CaZrGeO5 (P-1) by HSE => cell volume V (16 atoms) 213.6 Å³